First-principles data

According to DFT (r2SCAN), β-cadmium monouranate (absolute temperature 600 K) has a κL,a of 4.4 W/(m·K), a b-axis lattice thermal conductivity of 2.9 W/(m·K) and a lattice part of the thermal conductivity along c of 6.1 W/(m·K).